Computed values

Within DD-RSH-CAM with spin-orbit coupling, XeTe2O2F10 in P2_1/c, #14 is found to have a computed excess of the smallest direct bandgap over the fundamental bandgap at the DD-RSH-CAM level of 0.01 eV.